First-principles data

Within DFT-HSE06, L10 RhV is found to have a unit cell volume (2 atoms) of 26.36 Å³.
hexagonal ZnSiN2 (zinc silicon nitride) (space group P-6m2) was studied in rev-vdW-DF2, where its unit cell volume equals 48.25 Å³ and its number of atoms in the cell equals 4.
Within DFT-PBEsol, monoclinic Sn2Ni2Cu3Ag (space group Pm) is found to have a unit cell volume (Z = 1) of 112.1 Å³.
Within PET-OMat-S (machine-learned potential), AlSb (aluminum antimonide) is found to have a unit cell volume (8 atoms) of 241.8 Å³.
orthorhombic InCuTeS (space group I212121) was studied in r2SCAN+rVV10, where its unit cell volume equals 402.2 Å³ and its number of formula units Z equals 4.
monoclinic ordered CaHf0.5Zr0.5Sb2 (space group P2/m) was studied in rev-vdW-DF2, where its unit cell volume equals 224.5 Å³, its number of atoms in the cell equals 8 and its volume per atom equals 28.06 Å³.
Within DFT (LDA), LiBeP (space group F-43m) is found to have a unit cell volume (Z = 4) of 148.9 Å³.
wolframite InTaO4 (space group P2/c) was studied in SevenNet-0 (machine-learned potential), where its unit cell volume equals 150.4 Å³, its number of atoms in the cell equals 12 and its volume per atom equals 12.53 Å³.
orthorhombic In2Al3As3Bi2 (space group Imm2) was studied in DFT-PBEsol, where its unit cell volume equals 566.5 Å³ and its number of atoms in the cell equals 20.
trigonal ordered W0.5Mo0.5Se2 (space group P-3m1) was studied in rev-vdW-DF2, where its unit cell volume (12 atoms) equals 247.2 Å³.
Within DFT-PBE, monoclinic SnGeSiSe6 (space group Cc) is found to have a unit cell volume (36 atoms) of 1078 Å³.
orthorhombic GaAl2Zn3Y6 (space group Immm) was studied in SG4, where its unit cell volume (Z = 2) equals 534.4 Å³.
Within DFT-PBEsol, tetragonal PdIr3Ce2Si4 (space group P-4m2) is found to have a unit cell volume (Z = 1) of 168.4 Å³.
Within DFT (LDA), chalcopyrite silver indium selenide (space group I-42d) is found to have a unit cell volume of 426.9 Å³ and a number of atoms in the cell of 16.
Within DFT-PBEsol, cubic Zn3BeS4 (space group P-43m) is found to have a unit cell volume of 143.0 Å³ and a number of formula units Z of 1.
orthorhombic CoFe2 (space group Fmmm) was studied in MEAM (force field), where its unit cell volume (Z = 4) equals 138.1 Å³ and its volume per atom equals 11.51 Å³.